Computed values

DFT-r2SCAN gives BiTaS2 (space group P63/mmc) a magnetic moment of 0.00 μB/formula unit.
r2SCAN+rVV10 gives NaBiSe2 (space group R-3m) a magnetic moment of 0.00 μB/formula unit.
DFT-r2SCAN gives Mn2Ni2Ga (space group I4mm) (remark: the magnetic order is undecided) a magnetic moment of 8.95 μB/formula unit.
r2SCAN+rVV10 predicts that Hg2P2Se6 (space group P-31c) has a magnetic moment of 0.00 μB/formula unit.
HSE06+D3 gives AgAlGeTe4 (space group I-4) a magnetic moment of 0.00 μB/formula unit.
DFT-r2SCAN predicts that Mn2GaC (space group R-3m) has a magnetic moment of 0.00 μB/formula unit.
DFT-PBEsol gives AcAlSi (space group P-6m2) a magnetic moment of 0.00 μB/formula unit.
DFT-r2SCAN predicts that LaAgSi (space group P-62m) has a magnetic moment of 0.00 μB/formula unit.